Simulation summary

According to r²SCAN+SOC, PbSnZnSe3 (I4mm) has a DOS near EF (about ±0.2 eV) of 0.085 states/eV per atom. At the PET-OMAD-S (machine-learned potential) level, BeCdSe2 (I-42d) shows a wavenumber of the lowest-lying optical phonon at the Brillouin zone centre (negative if imaginary) of 62.05 cm-1, an average lattice thermal conductivity at 300 K of 7.720 W/mK, a κph(300 K) perpendicular to the c axis of 8.307 W/mK, a phonon thermal conductivity along the c-axis at 300 K of 6.546 W/mK and a directionally averaged lattice thermal conductivity at 300 K without isotope scattering of 8.000 W/mK.